DFT-r2SCAN predicts that HfSeS [R3m] has a magnetic moment per atom of 0.00 Bohr magnetons per atom.

r2SCAN+U+rVV10 predicts that Sr3Fe2O5Br2 [I4/mmm] has a magnetic moment per atom of 0.00 Bohr magnetons per atom.

DFT-PBE predicts that CuCrSe2 [R3m] has a magnetic moment per atom of 0.00 Bohr magnetons per atom.

DFT-r2SCAN gives Mg3In [R-3m] a magnetic moment per atom of 0.00 Bohr magnetons per atom.

PBE+U predicts that EuTi4O9 [Pmmn] has a magnetic moment per atom of 0.50 Bohr magnetons per atom.

DFT-r2SCAN predicts that Al3Cu4Mn3Ni2 [P-3m1] has a magnetic moment per atom of 1.00 Bohr magnetons per atom.

DFT-HSE06 predicts that Pb2ThO4 [I4/mmm] has a magnetic moment per atom of 0.00 Bohr magnetons per atom.

r2SCAN+rVV10 predicts that MnNZr [P4/mmm] has a magnetic moment per atom of 0.47 Bohr magnetons per atom.

r2SCAN+rVV10 gives Br5CaClGa2 [P2_12_12_1] a magnetic moment per atom of 0.00 Bohr magnetons per atom.

DFT-r2SCAN gives CdLuPd2 [Fm-3m] a magnetic moment per atom of 0.00 Bohr magnetons per atom.

DFT-r2SCAN gives B2MgO6Sr2 [C2/m] a magnetic moment per atom of 0.00 Bohr magnetons per atom.

r2SCAN+rVV10 predicts that Cs2FH4HgRb [I4/mcm] has a magnetic moment per atom of 0.00 Bohr magnetons per atom.

r2SCAN+rVV10 predicts that Ga2Mn [P4/mmm] has a magnetic moment per atom of 0.00 Bohr magnetons per atom.

DFT-r2SCAN gives GeLaO6Sb [P312] a magnetic moment per atom of 0.00 Bohr magnetons per atom.

DFT-r2SCAN gives Hg8Sb3O4F15 [P-1] a magnetic moment per atom of 0.00 Bohr magnetons per atom.

r2SCAN+rVV10 predicts that glaserite-type LuO8Rb3V2 has a magnetic moment per atom of 0.00 Bohr magnetons per atom.